Formula, Space group, Theory, Calculated electronic band gap [eV]
C14H14O2Se, P-1, HSE06 hybrid DFT, 3.5
rubidium tantalum thallium arsenide Rb5TaTl2As4, "Pnma, No. 62", HSE06 hybrid DFT, 2.1
calcium nickel palladium phosphide CaNiPdP2, "I-4m2, No. 119", HSE06 hybrid DFT, 0.0
chalcopyrite NaPN2, I-42d, HSE06 hybrid DFT, 6.2